DFT results

tetragonal KCrF3 by r²SCAN+U+rVV10 -> unit cell volume 288.0 Å³, number of atoms in the cell 20, volume per atom 14.40 Å³
Ba2CaMoO6 (Fm-3m, #225) by PBE -> unit cell volume (40 atoms) 604.6 Å³
orthorhombic Np by HSE06 -> unit cell volume 145.3 Å³, number of atoms in the cell 8, volume per atom 18.17 Å³
PuNi2Ge2 (I4/mmm) by r2SCAN -> unit cell volume (Z = 2) 163.1 Å³
1T-HfS2 (P-3m1) by rev-vdW-DF2 -> unit cell volume (Z = 1) 65.88 Å³
ZnAl (Fd-3m) by PET-OMat-S (machine-learned potential) -> unit cell volume 264.7 Å³, number of atoms in the cell 16
BaCoN (Pnma) by r2SCAN -> unit cell volume 1196 Å³, number of atoms in the cell 60
Ti2GaP (Cmcm, #63) by r2SCAN -> unit cell volume 255.4 Å³, number of atoms in the cell 16